Crystal; Symmetry; System; Theory; Unrelaxed defect formation energy [eV]; Total magnetic moment change ΔM [Bohr magnetons]
Fe3Co; P4/mmm; neutral Fe vacancy, site 1a at 0 0 0, Fe-rich; r²SCAN; 2.43; -1.5